r2SCAN+rVV10 gives Au1 Ba8 O2 (C2/m, monoclinic) a volume of the conventional unit cell (Z = 2) of 1115 Å³ and a volume per atom of 50.70 Å³.

SevenNet-0 (machine-learned potential) predicts that Al2 As4 B1 In1 (Pm, monoclinic) has a volume of the conventional unit cell (8 atoms) of 176.3 Å³.

DFT (PBEsol) predicts that Nb1 W1 (P4/nmm, tetragonal) has a volume of the conventional unit cell of 65.82 Å³, a number of formula units Z of 2 and a volume per atom of 16.46 Å³.

HSE06 hybrid DFT predicts that Nb6MnMg (Pm-3) has a volume of the conventional unit cell of 135.3 Å³, a number of formula units Z of 1 and a volume per atom of 16.91 Å³.

r2SCAN meta-GGA gives Al1 Ga1 Os1 (Fdd2, orthorhombic) a volume of the conventional unit cell of 333.8 Å³ and a number of formula units Z of 8.

r2SCANh gives ilmenite-type magnesium metastannate (R-3, rhombohedral) a volume of the conventional unit cell (hexagonal axes) of 335.4 Å³ and a number of atoms in the cell of 30.

r2SCAN meta-GGA gives N2 O2 Sc3 Ti1 (P4/mmm, tetragonal) a volume of the conventional unit cell of 85.92 Å³, a number of atoms in the cell of 8 and a volume per atom of 10.74 Å³.

DFT (PBEsol) gives Ca1 H12 I2 O6 (P321, trigonal) a volume of the conventional unit cell (21 atoms) of 246.6 Å³.

r2SCAN+rVV10 gives Pd2 Rb1 (Fd-3m, cubic) a volume of the conventional unit cell (Z = 8) of 497.0 Å³.

r2SCAN+D3(BJ)-ATM gives Ir1 Se4 Sn1 (P2/m, monoclinic) a volume of the conventional unit cell of 133.9 Å³ and a number of formula units Z of 1.

DFT (PBE) gives Hf1 Pd1 Si1 (Pnma, orthorhombic) a volume of the conventional unit cell (12 atoms) of 195.1 Å³.

r2SCAN+rVV10 gives TaNiSb (P63/mmc) a volume of the conventional unit cell (6 atoms) of 95.99 Å³.

r2SCAN meta-GGA predicts that Cd1 Cs2 F6 Mg1 (Fm-3m, cubic) has a volume of the conventional unit cell (40 atoms) of 643.6 Å³.

r2SCAN meta-GGA predicts that rubidium bisulfide (R3m, rhombohedral) has a volume of the conventional unit cell (hexagonal axes) of 239.3 Å³ and a number of formula units Z of 3.

HSE06+D3 gives Al2 Ge1 Sb4 Zn1 (I-42m, tetragonal) a volume of the conventional unit cell of 443.8 Å³, a number of atoms in the cell of 16 and a volume per atom of 27.74 Å³.

r2SCAN meta-GGA predicts that TiO (Fm-3m) has a volume of the conventional unit cell of 77.77 Å³ and a number of formula units Z of 4.